Computed values

AgRh₂F₁₂ [P1̄] | hybrid DFT (HSE06) | electronic permittivity 3.39 | refractive index 1.84 | birefringence 0.135 | reflectance below the gap 0.088 | electronic polarisability 20.8 Å³ per formula unit
Ba₃GeO [Pnma] | r²SCAN and r²SCAN+rVV10 | electronic permittivity 14.1 | ionic permittivity 20.0 | refractive index 3.75 | birefringence 0.034 | reflectance below the gap 0.336 | electronic polarisability 29.6 Å³ per formula unit
witherite (barium carbonate) | DFT (r2SCAN) | electronic permittivity 2.69 | ionic permittivity 4.71 | refractive index 1.64 | birefringence 0.152 | reflectance below the gap 0.059 | electronic polarisability 6.57 Å³ per formula unit [expt.: refractive index = 1.6 (pigment), size of the birefringence = 0.148 (witherite, at 589 nm, gamma minus alpha)]
Mn₂O(BO₃) [P2₁/c] | hybrid DFT (HSE06) | electronic permittivity 4.07 | refractive index 2.02 | birefringence 0.190 | reflectance below the gap 0.114 | electronic polarisability 8.71 Å³ per formula unit
La₄As₂O₄S₅ [P1] | hybrid DFT (HSE06) | electronic permittivity 5.41 | refractive index 2.33 | birefringence 0.147 | reflectance below the gap 0.159 | electronic polarisability 44.9 Å³ per formula unit
BaPdCl₅ [Immm] | r²SCAN+rVV10 shifted to the HSE06 gap | electronic permittivity 16.5 | birefringence at long wavelengths 4.260 | birefringence at 589 nm 2.248 | onset of direct absorption at 1 per μm 1.12 eV | calculated onset above band gap 0.05 eV
Na2Cl3F6 [C2/c] | r²SCAN shifted to the HSE06 gap | electronic permittivity 33.4 | birefringence at long wavelengths 8.134 | birefringence at 589 nm 2.014 | onset of direct absorption at 1 per μm 0.36 eV | calculated onset above band gap 0.02 eV
manganese(II) aluminate spinel | PBEsol+U | electronic permittivity 3.55 | ionic permittivity 5.57 | refractive index 1.88 | birefringence 0.000 | reflectance below the gap 0.094 | electronic polarisability 7.61 Å³ per formula unit [expt.: refractive index = 1.848 (spinel, at 589 nm)]
Gd3Ga5O12 [Ia-3d] | HSE06, on the structure from r²SCAN | electronic permittivity 3.75
BaNbO₂N [P4mm] | DFT (r2SCAN) | electronic permittivity 5.36 | ionic permittivity 30.4 | refractive index 2.31 | birefringence 0.039 | reflectance below the gap 0.157 | electronic polarisability 10.4 Å³ per formula unit
C3H11NO7P2Zn [P-1] | hybrid DFT (HSE06) | electronic permittivity 2.50 | refractive index 1.58 | birefringence 0.049 | reflectance below the gap 0.051 | electronic polarisability 17.7 Å³ per formula unit
titanium(IV) carbonate [P2₁/c] | DFT (r2SCAN) | electronic permittivity 3.98 | ionic permittivity 13.6 | refractive index 1.99 | birefringence 0.324 | reflectance below the gap 0.110 | electronic polarisability 12.4 Å³ per formula unit
Zn₃GeF₈ [Cm] | hybrid DFT (HSE06) | electronic permittivity 2.20 | refractive index 1.48 | birefringence 0.042 | reflectance below the gap 0.038 | electronic polarisability 12.5 Å³ per formula unit
Cu₂TeS₃ [Cc] | DFT (r2SCAN) | electronic permittivity 11.7 | ionic permittivity 3.54 | refractive index 3.41 | birefringence 0.388 | reflectance below the gap 0.299 | electronic polarisability 22.5 Å³ per formula unit
YBiO3 [C2/c] | DFT (r2SCAN) | electronic permittivity 4.42 | ionic permittivity 18.4 | refractive index 2.10 | birefringence 0.104 | reflectance below the gap 0.126 | electronic polarisability 10.4 Å³ per formula unit
C₈H₂₀Br₂CoO₆ [P1̄] | hybrid DFT (HSE06) | electronic permittivity 2.55 | refractive index 1.60 | birefringence 0.041 | reflectance below the gap 0.053 | electronic polarisability 28.0 Å³ per formula unit
Sm₂O₂Te [I4/mmm] | DFT (r2SCAN) | electronic permittivity 6.30 | ionic permittivity 14.3 | refractive index 2.51 | birefringence 0.265 | reflectance below the gap 0.185 | electronic polarisability 15.6 Å³ per formula unit
Mg2AlTaN4 [Pmn21] | hybrid DFT (HSE06) | electronic permittivity 4.62 | refractive index 2.15 | birefringence 0.126 | reflectance below the gap 0.133 | electronic polarisability 12.9 Å³ per formula unit
Ag₃ZrF₇ [Cm] | DFT (r2SCAN) | electronic permittivity 2.95 | refractive index 1.72 | birefringence 0.035 | reflectance below the gap 0.070 | electronic polarisability 15.0 Å³ per formula unit | highest polar longitudinal frequency 554 cm-1
K₂Zn₃O₄ [C2/c] | DFT (r2SCAN) | electronic permittivity 3.51 | ionic permittivity 6.19 | refractive index 1.87 | birefringence 0.043 | reflectance below the gap 0.092 | electronic polarisability 14.2 Å³ per formula unit
La2ScTiO6 [P21/c] | hybrid DFT (HSE06) | electronic permittivity 4.64 | refractive index 2.15 | birefringence 0.020 | reflectance below the gap 0.134 | electronic polarisability 17.0 Å³ per formula unit
MgHgSi₂As₄ [I4̄] | DFT (r2SCAN) | electronic permittivity 11.5 | ionic permittivity 3.36 | refractive index 3.40 | birefringence 0.070 | reflectance below the gap 0.297 | electronic polarisability 35.2 Å³ per formula unit
Ba₂Ag₅BiS₆ [C2/m] | hybrid DFT (HSE06) | electronic permittivity 7.13 | refractive index 2.67 | birefringence 0.226 | reflectance below the gap 0.207 | electronic polarisability 53.2 Å³ per formula unit
RbTbZnTe₃ [Cmcm] | r²SCAN and r²SCAN+rVV10 | electronic permittivity 6.25 | ionic permittivity 5.73 | refractive index 2.50 | birefringence 0.441 | reflectance below the gap 0.184 | electronic polarisability 30.9 Å³ per formula unit
FeNbF₆ [P1̄] | hybrid DFT (HSE06) | electronic permittivity 2.39 | refractive index 1.55 | birefringence 0.037 | reflectance below the gap 0.046 | electronic polarisability 8.62 Å³ per formula unit
monoclinic ferric niobate [P2/c] | r²SCAN+U and HSE06 | electronic permittivity 5.56 | ionic permittivity 23.9 | refractive index 2.36 | birefringence 0.146 | reflectance below the gap 0.164 | electronic polarisability 9.45 Å³ per formula unit
Rb₆Te₂O₉ [C2/c] | hybrid DFT (HSE06) | electronic permittivity 2.57 | refractive index 1.60 | birefringence 0.022 | reflectance below the gap 0.054 | electronic polarisability 29.0 Å³ per formula unit
TiF3 [Cmmm] | hybrid DFT (HSE06) | electronic permittivity 2.20 | refractive index 1.48 | birefringence 0.001 | reflectance below the gap 0.038 | electronic polarisability 4.19 Å³ per formula unit
ZrSnO₄ [Cmmm] | hybrid DFT (HSE06) | electronic permittivity 4.08 | refractive index 2.02 | birefringence 0.135 | reflectance below the gap 0.114 | electronic polarisability 9.09 Å³ per formula unit
LaAlV2O8 [P-3m1] | hybrid DFT (HSE06) | electronic permittivity 3.53 | refractive index 1.88 | birefringence 0.120 | reflectance below the gap 0.093 | electronic polarisability 17.8 Å³ per formula unit
AgMnV₂O₇ [C2] | hybrid DFT (HSE06) | electronic permittivity 4.85 | refractive index 2.20 | birefringence 0.299 | reflectance below the gap 0.141 | electronic polarisability 19.2 Å³ per formula unit
Cu₂WO₄ [P1̄] | DFT (r2SCAN) | electronic permittivity 6.47 | ionic permittivity 5.21 | refractive index 2.54 | birefringence 0.205 | reflectance below the gap 0.190 | electronic polarisability 13.5 Å³ per formula unit